DFT results

| Formula | Space group | System | Method | WF [eV] |
|---|---|---|---|---|
| Tb5AsSe5 | #12 | (101) face | r²SCAN | 3.13 |
| Zr5Sn3C | #193 | (21-30) face | r²SCAN | 4.39 |